Simulation summary

At the r²SCAN+rVV10 level, RbKAu2Te2 (P-3m1) shows an energy above the convex hull of 2 meV per atom, a cohesive energy of 3.13 eV/atom, an electronic DOS g(E$_F$) of 0.02 per eV per atom, a band-structure Sommerfeld coefficient γ$_{band}$ of 0.30 mJ/(mol K²), a density of 6.79 g/cm3 and a formation energy with SOC of -0.720 eV/atom.
According to DFT-r2SCAN, BaMg$_2$Ag$_2$ (I4/mmm, tetragonal) has an energy above the convex hull of 78 meV per atom, a cohesive energy of 2.38 eV/atom, an electronic DOS g(E$_F$) of 0.44 per eV per atom, a band-structure Sommerfeld coefficient γ$_{band}$ of 5.20 mJ/(mol K²) and a density of 4.86 g/cm3.
According to DFT-r2SCAN, NbZn$_{13}$ (C2/m, monoclinic) has an energy above the convex hull of 69 meV per atom, a cohesive energy of 1.82 eV/atom, an electronic DOS g(E$_F$) of 0.16 per eV per atom, a band-structure Sommerfeld coefficient γ$_{band}$ of 5.2 mJ/(mol K²) and a density of 7.23 g/cm3.
At the DFT-r2SCAN level, Ti$_5$Mn$_4$Al (P4/mmm, tetragonal) shows an energy above the convex hull of 22 meV per atom, a cohesive energy of 4.19 eV/atom, an electronic DOS g(E$_F$) of 0.67 per eV per atom, a band-structure Sommerfeld coefficient γ$_{band}$ of 15.7 mJ/(mol K²) and a density of 5.73 g/cm3.
According to DFT-r2SCAN, La5CoAl2 (Pbam) has an energy above the convex hull of 73 meV per atom, a cohesive energy of 4.14 eV/atom, an electronic DOS g(E$_F$) of 0.91 per eV per atom, a band-structure Sommerfeld coefficient γ$_{band}$ of 17.20 mJ/(mol K²) and a density of 5.60 g/cm3.
At the DFT-r2SCAN level, LaAu$_3$Zn$_4$ (P4/mmm, tetragonal) shows an energy above the convex hull of 51 meV per atom, a cohesive energy of 2.96 eV/atom, an electronic DOS g(E$_F$) of 0.45 per eV per atom, a band-structure Sommerfeld coefficient γ$_{band}$ of 8.56 mJ/(mol K²), a density of 10.38 g/cm3 and a formation energy with SOC of -0.473 eV/atom.
At the DFT-r2SCAN level, TiFe7 (Im-3m) shows an energy above the convex hull of 25 meV per atom, a cohesive energy of 4.72 eV/atom, an electronic DOS g(E$_F$) of 0.75 per eV per atom, a band-structure Sommerfeld coefficient γ$_{band}$ of 14.08 mJ/(mol K²) and a density of 7.58 g/cm3.
According to DFT-r2SCAN, Sr$_8$Mn$_2$FeN$_8$ (C2/m, monoclinic) has an energy above the convex hull of 0.0 meV per atom, a cohesive energy of 4.21 eV/atom, an electronic DOS g(E$_F$) of 0.21 per eV per atom, a band-structure Sommerfeld coefficient γ$_{band}$ of 9.5 mJ/(mol K²) and a density of 4.52 g/cm3.